DFT results

PET-OMat-S (machine-learned potential) predicts that CaAg2Te2 (P-3m1, trigonal) has a ΔEf of -0.7 eV/atom.

r²SCAN predicts that DyTiSbO6 (P312, trigonal) has a ΔEf of -2.9 eV/atom.

r²SCAN+SOC predicts that CaAu2Si (R-3m, rhombohedral) has a ΔEf of -0.5 eV/atom.

PBEsol predicts that Ti3WC4 (R-3m, rhombohedral) has a ΔEf of -0.7 eV/atom.

r²SCAN+U predicts that Ni2Rh2O5 (Pnma, orthorhombic) has a ΔEf of -1.0 eV/atom.

r²SCAN predicts that CrRuRhGe (F-43m) has a ΔEf of -0.3 eV/atom.

LDA gives InAl2PSb2 (P3m1, trigonal) a ΔEf of -0.1 eV/atom.

HSE06 predicts that Ti2Ni3Pd3 (C222) has a ΔEf of -0.5 eV/atom.

PBE+U gives rock-salt VO (Fm-3m, cubic) a ΔEf of -2.1 eV/atom. Experimentally, it has a formation enthalpy of -432 kJ/mol (face-centred cubic, NaCl type, 298 K).

r²SCAN gives Li7Ba2 (R-3m, rhombohedral) a ΔEf of 0.0 eV/atom.

r²SCAN+rVV10 predicts that Cs4AuH3 (Pmmm) has a ΔEf of -0.2 eV/atom.

rev-vdW-DF2 predicts that SiIBr2 (C2/m) has a ΔEf of -0.9 eV/atom.